| Compound | Space group | System | Functional | Remark | Surface energy σ [J/m^2] |
|---|---|---|---|---|---|
| C49 TiSi2(151) | Cmcm, #63 | - | r2SCAN+rVV10 | - | 1.98 |
| Mn6PtSi(0001) | P-6m2, #187 | - | r2SCAN meta-GGA | - | 1.49 |
| Ca5Te3O14(110) | Cmce, #64 | outermost layer Ca, subsurface a half layer of Ca2O2 and O | r2SCAN meta-GGA | - | 1.35 |
| LaNb2Ge2(001) | I4/mmm, #139 | - | r2SCAN meta-GGA | - | 1.58 |
| Co3Ga2Al2(0001) | R-3m, #166 | film thickness 12.8 Å | BEEF-vdW | doubtful: it includes the strain energy of another functional's geometry | 1.33 |
| Ca3Mg6SnGeSi3(0001) | P6_3, #173 | - | r2SCAN meta-GGA | may be polar | 1.04 |
| SrNi2B2 | Cmcm | (111) surface, ending in B over Ni | r2SCAN meta-GGA | - | 1.68 |
| TbRh2Si2(101) | I4/mmm, #139 | outermost layer a half layer of Tb, subsurface Rh | r2SCAN meta-GGA | - | 2.11 |
| CaHf3N4(101) | I4/mmm, #139 | - | r2SCAN+rVV10 | - | 2.09 |
| CuAlCOCl4(001) | P-1, #2 | outermost layer Cl, subsurface Cl and CuAlCO | r2SCAN+rVV10 | - | 0.18 |
| (SF6)(F2) | R-3 | (21-31) surface | r2SCAN+rVV10 | - | 0.09 |
| Ba4MnTaO8 | Cmmm | (010) surface, ending in Ba2O2 over MnTaO4 | r2SCAN+U | - | 0.50 |
| RbYO2(10-11) | R-3m, #166 | outermost layer a half layer of Rb, subsurface O | r2SCAN meta-GGA | - | 0.80 |
| In2AlAs2Sb(010) | Cm, #8 | film thickness 10.8 Å | DFT (PBEsol) | - | 0.54 |
| Cu2SiTe3 | Cc | (110) surface | r2SCAN+rVV10 | - | 0.50 |
| YAuIn | P-62m | (10-10) surface, ending in half a plane of YAuIn over In | r2SCAN meta-GGA | - | 1.33 |